Computed values

Formula, Space group, Method, Unit cell volume (hexagonal axes) [Å³], Number of formula units Z
In4AlN2Sb3, "R3m, #160", HISS, 738.0, 3